Crystal; Space group; Method; Result
VWAl; Cmcm, orthorhombic; hybrid DFT (HSE06); "unit cell volume 172.9 Å³; number of formula units Z 4"
delafossite copper indium oxide; -; HISS; unit cell volume (hexagonal axes, Z = 3) 161.7 Å³